First-principles data

[r²SCAN] LaMgZnAl in F-43m: ε′(633 nm) = -1.1, imaginary part of the dielectric function at 633 nm = 25
[r²SCAN] ErCu2Si2 (erbium copper silicide) in I4/mmm, No. 139: ε′(633 nm) = 0.03, imaginary part of the dielectric function at 633 nm = 20